Q: What does r2SCAN give for Sc5MgSi (scandium magnesium silicide) (#12)?
A: The unit cell volume (112 atoms) is 2528 Å³.

Task: estimate the r2SCAN result for CaLi2O4Si (#121).
Answer: conventional cell volume 163.4 Å³ and number of atoms in the cell 16

Task: estimate the PBEsol result for Y2Pt2In intermetallic (#127).
Answer: conventional cell volume (Z = 2) 213.7 Å³

Task: estimate the r2SCAN result for K7TaAs4 (potassium tantalum arsenide) (#31).
Answer: conventional cell volume (Z = 2) 778.8 Å³ and volume per atom 32.45 Å³

Q: What does RPBE give for IrPt2Ni2Si4 (iridium platinum nickel silicide) (#156)?
A: The volume of the unit cell (Z = 1) is 139.0 Å³.

Task: estimate the r2SCAN result for YCoSi2 (Cmcm).
Answer: volume of the conventional unit cell (16 atoms) 257.6 Å³ and volume per atom 16.10 Å³

Q: What does HISS give for NbTiZnIn intermetallic (#99)?
A: The cell volume (4 atoms) is 68.88 Å³.

Q: What does r2SCAN+rVV10 give for Gd2I2Se (#166)?
A: The unit cell volume (hexagonal axes, Z = 3) is 478.9 Å³.

Task: estimate the PET-OMAD-S (machine-learned potential) result for Cd2SnSiAs4 (I-4).
Answer: unit cell volume 412.9 Å³ and number of formula units Z 2

Task: estimate the HISS result for CaLaPt4 intermetallic (#12).
Answer: unit cell volume (12 atoms) 267.5 Å³

Task: estimate the MACE-MPA-0 (machine-learned potential) result for CaMgTl2Br6 (calcium magnesium thallium bromide) (#148).
Answer: cell volume (hexagonal axes) 1000 Å³ and number of formula units Z 3

Q: What does PET-MAD-S 1.6 (machine-learned potential) give for Fr2NiH4 (francium nickel hydride) (#139)?
A: The cell volume V is 355.1 Å³, the number of formula units Z is 2 and the volume per atom is 25.37 Å³.

Q: What does r2SCAN give for Ba4CuGa3 intermetallic (#25)?
A: The cell volume V (Z = 1) is 269.4 Å³ and the volume per atom is 33.68 Å³.

Task: estimate the PET-OMat-S (machine-learned potential) result for Mn2CoInN (manganese cobalt indium nitride) (#123).
Answer: unit cell volume 58.50 Å³ and number of formula units Z 1

Q: What does r2SCAN+U+rVV10 give for LiNiO2 (lithium nickel oxide) (#12)?
A: The conventional cell volume (16 atoms) is 129.8 Å³.

Q: What does r2SCAN give for Sr4AgGa3 (Pmm2)?
A: The cell volume is 251.0 Å³ and the number of formula units Z is 1.

Q: What does vdW-DF2 give for S3Sb2 (#166)?
A: The unit cell volume (hexagonal axes) is 420.5 Å³ and the number of formula units Z is 3.

Q: What does r2SCAN give for Li6Sr3Pb5 (Immm)?
A: The unit-cell volume (Z = 2) is 726.9 Å³ and the volume per atom is 25.96 Å³.

Q: What does r2SCAN give for CoRu34O2 (cobalt ruthenium oxide) (#164)?
A: The conventional cell volume (37 atoms) is 484.7 Å³.

Task: estimate the vdW-DF-C09 result for LaAu intermetallic (#221).
Answer: volume of the conventional unit cell 49.95 Å³ and number of formula units Z 1

Q: What does r2SCAN give for CdCu2Zn2Se5 (cadmium copper zinc selenide) (#160)?
A: The unit cell volume (hexagonal axes) is 681.7 Å³, the number of formula units Z is 3 and the volume per atom is 22.72 Å³.

Q: What does PBEsol give for Ga6InN7 (gallium indium nitride) (#166)?
A: The cell volume (hexagonal axes) is 414.0 Å³ and the number of formula units Z is 3.

Q: What does r2SCAN give for V5Ge3 (vanadium germanide) (#193)?
A: The unit cell volume (16 atoms) is 229.1 Å³.

Task: estimate the r2SCAN result for GaAl2N3 (gallium aluminum nitride) (#36).
Answer: volume of the unit cell 257.5 Å³, number of formula units Z 4 and volume per atom 10.73 Å³

Q: What does PBE give for D022 HfAl3 (I4/mmm)?
A: The unit cell volume (8 atoms) is 138.7 Å³.

Task: estimate the MACE-MPA-0 (machine-learned potential) result for GeO2 (#141).
Answer: volume of the unit cell (12 atoms) 130.1 Å³ and volume per atom 10.84 Å³

Q: What does r2SCAN give for Sr2Ru2CP2 (C2/m)?
A: The cell volume V (Z = 2) is 265.7 Å³ and the volume per atom is 18.98 Å³.

Task: estimate the r2SCAN+rVV10 result for GaO6SbSr2 (#12).
Answer: unit-cell volume (Z = 2) 242.8 Å³

Task: estimate the MACE-MPA-0 (machine-learned potential) result for ZrNbSn intermetallic (#139).
Answer: volume of the conventional unit cell 256.3 Å³, number of formula units Z 4 and volume per atom 21.36 Å³

Task: estimate the HISS result for C2GeSnZr2 (#119).
Answer: unit cell volume 229.6 Å³, number of formula units Z 2 and volume per atom 19.13 Å³

Task: estimate the r2SCAN result for AuIn intermetallic (#221).
Answer: unit-cell volume (Z = 1) 41.31 Å³

Task: estimate the r2SCAN result for NpN2 (Fm-3m).
Answer: volume of the conventional unit cell (12 atoms) 143.0 Å³